orthorhombic IrSbSe (Pmn2₁, orthorhombic), temperature: 300 | Boltzmann equation in PET-MAD, on a structure that the potential relaxed and DFT didn't | share of the lattice thermal conductivity that is tunnelling between modes at 300 K by the Boltzmann equation in a learned potential: 0.0 % | share of the heat-carrying phonons' scattering that is by four-phonon collisions at 300 K by the Boltzmann equation in a learned potential: 2 % | free path beyond which half of the heat is carried at 300 K by the Boltzmann equation in a learned potential: 112.2 nm